Computed values

r2SCAN predicts that ordered In0.4Ga0.6As0.6Sb0.4 (space group #160) (uniaxial strain ∥ [0001]: -0.75%) has a lattice constant a of 4.272 Å, a lattice constant c of 52.08 Å, a density of 5.489 g/cm³, a mean distance to the nearest neighbour of 2.555 Å, a shortest distance from Sb to its first shell of neighbours of 2.631 Å and a longest distance from Sb to its first shell of neighbours of 2.792 Å.

SOGGA11 predicts that MnCo4Ga3 (space group P4/mmm) has a density of states within about 0.2 eV of the Fermi level of 0.638 states/eV per atom, a spin polarisation near the Fermi level of 43.00 % and a largest spin moment on one atom of 2.916 μB.

r2SCAN predicts that CaHf4Rh5 (space group #123) has a states at the Fermi level per eV per atom of its element (Ca 3d) of 0.26, a states at the Fermi level per eV per atom of its element (Hf 5d) of 0.62 and a states at the Fermi level per eV per atom of its element (Rh 4d) of 0.48.

HSE06+SOC predicts that MgTa2S4 (space group #44) has a undoped Seebeck coefficient (300 K) of -121 μV/K, a undoped Seebeck coefficient (600 K) of -82 μV/K and a undoped Seebeck coefficient (900 K) of -56 μV/K.

When NiS (P63/mmc) is measured, the ordered moment is 1.7 μB (hexagonal, for Ni, neutron diffraction). rVV10 gives alpha-nickel monosulfide (space group #194) a spin moment of Ni of 0.61 μB.

HSE06+BSE gives Ba2AlTaO6 (space group Fm-3m) a binding energy of the lowest direct exciton of 0.962 eV and a refractive index at 589 nm with excitons of 2.131.

r2SCAN+SOC gives holes in GeSi2S6 (space group C2/c) a highest power factor over relaxation time (300 K) of 6.2 ×10¹⁰ W/(m K² s), a highest power factor over relaxation time (600 K) of 14 ×10¹⁰ W/(m K² s) and a highest power factor over relaxation time (900 K) of 17 ×10¹⁰ W/(m K² s).

PBEsol on HSE06 bands+SOC predicts that holes in ScRhF6 (space group #148) (remark: At their thermal speed the carriers would travel less than 0.5 nm between collisions, so transport in bands, which the calculation assumes, doesn't hold) has a conductivity mass at 300 K (a) of 42 m_e and a conductivity mass at 300 K (c) of 11 m_e.

r2SCAN gives SrPdIn2Sn (space group #107) (remark: metallic, and in good metals electrons carry most of the heat) a bulk over shear modulus of 2.55, a longitudinal sound speed of 3.62 km/s, a transverse sound speed of 1.84 km/s, a mean sound speed of 2.06 km/s, a Debye temperature of 208 K and a minimum lattice thermal conductivity of 0.47 W/(m K).

DD-RSH-CAM predicts that a F-on-Te substitution in Cd3TeS2 (space group #43) has a transition level above valence band (+1/-1) of 1.96 eV and a transition level below conduction band (+1/-1) of 0.13 eV.

r2SCAN gives CoSF (space group #10) (T/K = 600) a median speed (heat carriers along the best direction) of 2.6 km/s and a median lifetime (heat carriers along the best direction) of 2.0 ps.

r2SCAN predicts that Na2CN2 (space group C2/m) (at 300 K) has a frequency below which heat is carried (50%) of 121 cm-1 and a frequency below which heat is carried (90%) of 208 cm-1.

r2SCAN+SOC gives CB electrons in CaPdBN (space group #129) (remark: The undoped crystal's own electrons and holes change the coefficient by 10 μV/K or more up to 10²⁰ per cm³ at 300 K, up to 10²¹ at 600 K and up to 10²¹ at 900 K, and the second set's often at heavier doping and lower temperature too. Those values hang on the overlap, and on giving electrons and holes the same relaxation time. r2SCAN can close a real gap. HSE06 gives these bands no gap) a highest power factor over relaxation time (300 K) of 19 ×10¹⁰ W/(m K² s), a highest power factor over relaxation time (600 K) of 45 ×10¹⁰ W/(m K² s) and a highest power factor over relaxation time (900 K) of 50 ×10¹⁰ W/(m K² s).

r2SCAN gives Sb-121 Mossbauer data on AgCu2SbS4 (space group #121) an isomer shift against InSb (Sb) of -0.17 mm/s, a quadrupole coupling (Sb) of 0.37 mm/s, a field gradient Vzz (Sb) of -0.83 ×10²¹ V/m² and a field gradient's asymmetry (Sb) of 0.00.

TM gives Ba2Ta2O7 (space group Imma) (remark: doubtful: it includes the strain energy of another functional's geometry) a formation energy of -3.1 eV per atom.

r2SCAN+rVV10, against HSE06's band edges predicts that H at an interstitial site in B14As3P11 (space group #115) has a defect's deepest level, from the nearer band edge of 0.68 eV, a defect's donor level, below the conduction-band bottom of 0.68 eV, a defect's acceptor level, above the valence-band top of 0.90 eV and a formation energy of interstitial H⁺ at the valence-band top of 2.51 eV.